First-principles data

Crystal; Symmetry; System; Method; Remark; Result
TlVO2(SO4)·3H2O; P21, #4; -; DFT-r2SCAN; -; "shear modulus of elasticity 18.2 GPa; Young's modulus E 46.7 GPa; ν 0.29; mass density 3.74 g/cc; bulk modulus −V(∂P/∂V) 32.7 GPa; universal anisotropy index A^U 1.8"
Ga2Si2O7; P21/c, #14; valence-band holes; HSE06+SOC; The holes are so heavy that they may hop rather than move in bands, which the calculation assumes; "Seebeck coefficient (1e+18 cm⁻³ doping, 300 K) 807 μV K⁻¹; Seebeck coefficient (1e+19 cm⁻³ doping, 300 K) 608 μV K⁻¹; Seebeck coefficient (1e+20 cm⁻³ doping, 300 K) 410 μV K⁻¹; Seebeck coefficient (1e+21 cm⁻³ doping, 300 K) 210 μV K⁻¹"
C9H11NO5S; P21; -; r²SCAN+rVV10; -; "electric field gradient V_zz at N 2.84 ×10²¹ V/m²; EFG asymmetry parameter η at the N site 0.24; N quadrupolar coupling magnitude 1.40 MHz; frequency of the uppermost N NQR line 1.14 MHz; electric field gradient V_zz at S 2.18 ×10²¹ V/m²; EFG asymmetry parameter η at the S site 0.62"
U2Sn2S7; Imm2, #44; -; DFT-r2SCAN; -; "electron mass parallel to the a-axis 7.7 m₀; m_e* along b 17 m₀; m_e*[001] 25 m₀"
(100) Cu2ZnSiTe2Se2 surface; Fmm2, #42; top layer a half layer of Cu, then Se, from the bulk band edges; DFT-r2SCAN; -; surface electron affinity (EA) 4.61 eV
1T-GeI2; -; -; optB86b-vdW; -; magnetic moment per atom 0.00 μ_B/atom
LaCo9Si4; I4/mcm; -; DFT-r2SCAN; -; "stiffness matrix element C11 285 GPa; stiffness matrix element C12 189 GPa; stiffness matrix element C13 113 GPa; stiffness matrix element C33 322 GPa; stiffness matrix element C44 81.7 GPa; stiffness matrix element C66 81.5 GPa"
K2Po(OH)6; R-3, #148; -; r²SCAN+SOC; -; r²SCAN bandgap including SOC 2.73 eV
Dion–Jacobson CsBa2Ta3O10; -; Sr-for-Cs substitution (Sr_Cs); r²SCAN with HSE06 band edges; -; "charge-state transition level (+/0) referenced to the VBM 3.37 eV; charge-state transition level (+/0) under the CBM 0.01 eV"
ZnScF5; C2/c, #15; conduction electrons; HSE06+SOC; -; "Seebeck coefficient (1e+18 cm⁻³ doping, 300 K) -438 μV K⁻¹; Seebeck coefficient (1e+19 cm⁻³ doping, 300 K) -246 μV K⁻¹; Seebeck coefficient (1e+20 cm⁻³ doping, 300 K) -94 μV K⁻¹; Seebeck coefficient (1e+21 cm⁻³ doping, 300 K) -3 μV K⁻¹"
Ba2AlTaO6; Fm-3m, #225; -; G0W0+BSE; -; "binding energy E_b of the lowest-energy direct exciton 0.961 eV; refractive index at 589 nm including excitonic effects 2.072"
LiAgB2Se4; I-4, #82; cell parameters taken from LiAgB2S4; DFT-HSE06; -; lowest optical phonon frequency at Γ (imaginary shown as negative) 39.80 cm⁻¹
scheelite-type BaMoO4; I41/a; -; HSE06+BSE; -; "binding energy E_b of the lowest-energy direct exciton 2.012 eV; lowest bright exciton energy 3.906 eV; refractive index at 589 nm including excitonic effects 1.982"
LiPbTiF6; Cc, #9; -; r²SCAN+U; -; "computed lowest direct bandgap 2.05 eV; computed SOC-corrected band gap 1.91 eV"
Na2GeO3; Cmc21, #36; -; DFT-r2SCAN; -; "avg. Bader charge (Na) 0.88 e; avg. Bader charge (Ge) 2.41 e; avg. Bader charge (O) -1.39 e"
Lu2ScInN; P4/mmm, #123; cell parameters taken from Y2ScInN; PET-OMat-S (machine-learned potential); -; compression modulus 76 GPa
Sr2Cu3InGe4; P-4m2, #115; -; DFT-r2SCAN; metallic, and in good metals electrons carry most of the heat; "B/G 1.92; longitudinal sound velocity 4.37 km s⁻¹; transverse sound velocity 2.42 km s⁻¹; Debye-averaged speed of sound 2.70 km s⁻¹; Debye temperature T_D 297 K; κ_L,min 0.70 W/m-K"
CaMo2O4; I-4m2, #119; double counting: following, bands: pbesol, kelvin: 600; PBEsol+DMFT at 600 K, paramagnetic; -; "gap in the paramagnetic DMFT spectral function 0.0 eV; largest long-lived local moment along one axis in paramagnetic DMFT 0.88 μB; largest DMFT instantaneous local moment m_inst along the spin quantisation axis 1.81 μB"
La2Te2HF; P-6m2, #187; -; BLYP; without LO-TO splitting; highest optical phonon frequency at Γ 699 cm⁻¹
Nb2NiAl3; R-3m, #166; -; PET-OMat-S (machine-learned potential); -; E_f -0.50 eV atom⁻¹
Sr2YSbO6; P21/c, #14; vacant O site (Va_O), 4e site (0.19, 0.02, 0.27); r²SCAN with HSE06 band edges; further charges may be stable; "charge-state transition level (2+/+) referenced to the VBM 2.73 eV; charge-state transition level (2+/+) under the CBM 3.04 eV; charge-state transition level (+/0) referenced to the VBM 2.84 eV; charge-state transition level (+/0) under the CBM 2.94 eV"
KCu6P2; P4/mmm, #123; -; DFT-r2SCAN; -; atomic volume 16.3 A^3/atom
YAuSi; P31m; neutral Si vacancy (next to 6 Au and 3 Y), 27-atom cell; r²SCAN+D3(BJ)+SOC; -; electronic density of states near the Fermi level (within about 0.4 eV) 0.270 states/eV per atom
Y3Mg2Pt3In; Amm2, #38; -; DFT-r2SCAN; -; "avg. Bader charge (Y) 1.70 e; avg. Bader charge (Mg) 1.47 e; avg. Bader charge (Pt) -2.64 e; avg. Bader charge (In) -0.13 e"